At the TASK level, calcite-type GaBO3 [R-3c] shows a calculated Eg,dir^TASK − Eg,fund^TASK of 0.02 eV.
At the TASK level, SnGe2O6 [P42/mnm] shows a calculated Eg,dir^TASK − Eg,fund^TASK of 0.00 eV.